Calculated properties

r2SCAN+rVV10 run on film of tetragonal MgF₂ (110) on cubic PbS (110), lattice match 3 finished: work of separation = 0.326 J m-2, closest atomic contact across the interface = 2.62 angstrom, dipole potential step across the interface = 0.565 eV
r2SCAN+rVV10 run on Fm-3m Pt(111) on Im-3m Nb(111), fit 3 finished: work of separation = 5.32 J m-2, closest atomic contact across the interface = 2.53 angstrom, work function difference (Pt minus Nb) = 1.86 eV